DFT results

## Hf3Si4C2Ge5 (space group R3m, no. 160)
r2SCAN results
near-Fermi-level density of states (DOS, window half-width ≈ 0.4 eV): 0.417 states/eV per atom

## HfCoSi (space group Pnma, no. 62), Pd_Co center, 1 of 8 replaced
BEEF-vdW results
near-Fermi-level density of states (DOS, window half-width ≈ 0.4 eV): 0.716 states/eV per atom